Calculated properties

Within DFT-r2SCAN, B<sub>6</sub>C<sub>7</sub>Ni<sub>8</sub>Sc<sub>5</sub> (space group I4/mmm, #139) is found to have a ρ<sub>calc</sub> of 5.36 g/cm³, a ΔE vs. competing phases of 44 meV atom⁻¹, an E<sub>coh</sub> of 6.16 eV atom⁻¹ and a Fermi-level density of states of 0.46 per eV per atom. Within DFT-r2SCAN, Co<sub>2</sub>V<sub>2</sub>O<sub>7</sub> (cobalt(II) pyrovanadate) (space group C2/c, #15) is found to have a ρ<sub>calc</sub> of 3.804 g/cm³, a nearest-neighbor distance averaged over all atoms of 1.742 Å, an a of 7.585 Å, a b-axis lattice constant of 8.181 Å, a c lattice constant of 10.04 Å and an angle between the a and c axes of the conventional cell of 111.7 degrees. AsC<sub>3</sub>Sc<sub>5</sub> (space group Pnnm, #58) was studied in DFT-r2SCAN, where its ρ<sub>calc</sub> equals 4.01 g/cm³, its ΔE vs. competing phases equals 28 meV atom⁻¹, its E<sub>coh</sub> equals 5.93 eV atom⁻¹ and its Fermi-level density of states equals 0.14 per eV per atom. Within DFT-PBEsol, BiCsSe<sub>2</sub> (space group R-3m, #166) is found to have a ρ<sub>calc</sub> of 6.280 g/cm³, a nearest-neighbor distance averaged over all atoms of 3.104 Å, an a of 4.296 Å, a c lattice constant of 24.81 Å and a Bi-site bond length averaged over the 6 nearest neighbours of 2.961 Å. Within DFT-r2SCAN, a-Cu<sub>20</sub>Zr<sub>80</sub> (remark: a learned potential made the glass) is found to have a density d of 6.79 g/cm³. Al<sub>2</sub>GaSr<sub>6</sub> (space group Immm, #71) was studied in DFT-r2SCAN, where its ρ<sub>calc</sub> equals 3.12 g/cm³. Within r2SCAN+rVV10, amorphous Ba39Al35Si26 oxide (remark: a learned potential made the glass) is found to have a volumetric mass density of 4.006 g/cm³, a Young's modulus E of 60.086 GPa, a mean cation coordination number of 5.382, a mean bond length of 2.297 Å and a ΔE<sub>f</sub> of -3.227 eV atom⁻¹. F<sub>2</sub>H<sub>5</sub>Mg<sub>4</sub>NO<sub>8</sub> (space group P1, #1) was studied in r2SCAN+rVV10, where its ρ<sub>calc</sub> equals 2.08 g/cm³, its ΔE vs. competing phases equals 39 meV atom⁻¹ and its E<sub>coh</sub> equals 4.39 eV atom⁻¹.